Computed values

- hexagonal GST124 (R-3m): r²SCAN+D4 density 6.29 g cm⁻³, formation energy with respect to competing phases 12 meV per atom; vs expt.: density 6.467 g/cm³ (stable, layered, calculated from lattice parameters)